r2SCAN predicts that strontium uranium oxide (SrUO4) (Pbcm, no. 57) has a crystallographic density Dx of 7.22 g/cm^3 and a cohesive energy of 6.54 eV/atom. r2SCAN predicts that lanthanum copper bismuth antimonide (LaCuBiSb) (P4/nmm, no. 129) has a ΔHf of -0.77 eV/atom. r2SCAN predicts that Cs2PdTe2 (Immm) has a ΔHf of -0.98 eV/atom. PBE predicts that BiSrO2Br (P2_1/m, no. 11) has a theoretical band-gap energy of 3.52 eV. HSE06 gives Li2ZrC3N6 (R-3c, no. 167) a theoretical band-gap energy of 3.45 eV. r2SCAN+U+rVV10 predicts that tetragonal perovskite VPbO3 has a highest magnetic moment on any atom of 0.71 μ_B, a μ0M of 0.00 T and an energetic preference for ferromagnetism over the lowest-lying alternative ordering of -19 meV per magnetic atom. r2SCAN+rVV10 predicts that potassium copper zinc sulfide (KCuZnS2) (I-4m2, no. 119) has a crystallographic density Dx of 3.95 g/cm^3, an energy above the lowest-energy combination of other phases of 15 meV per atom and a cohesive energy of 3.49 eV/atom. Experiment gives KCuZnS2 (tetragonal, I4/mmm) a density of 3.78 g/cm³ (calculated from X-ray cell). r2SCAN+D4 predicts that PCl4 (P2_1, no. 4) has a crystallographic density Dx of 2.09 g/cm^3. HSE06 gives the (100) surface of MgTe3 (P-421m) (11.7 Å film) (remark: doubtful: the cells may differ in a second way, such as a distortion that only some of them made, so their differences needn't come from the stated change) a theoretical minimum direct band gap of 1.535 eV. G0W0 with the Bethe-Salpeter equation (from r2SCAN) predicts that BiPbO2Br (I4mm, no. 107) (remark: estimated for the indirect exciton, with the direct one at 3.06 eV) has a theoretical optical energy gap from BSE on top of G0W0 of 2.90 eV. As measured, BiPbO2Br (anti-ThCr2Si2 type) has a band gap of 2.47 eV. r2SCAN gives intermetallic Li8GdCu (P4mm, no. 99) a cell volume per atom of 20.8 Å³ per atom. an optimally tuned hybrid with spin-orbit coupling predicts that BiLiOI2 (P4/nmm, no. 129) has a theoretical band-gap energy of 2.13 eV.